| formula | space group | method | absolute value of the spin moment μ_S at the Gd site (SOC included) [μB] |
|---|---|---|---|
| Ag1 Gd1 Ra1 Te3 | Cmcm | r²SCAN+rVV10 | 6.99 |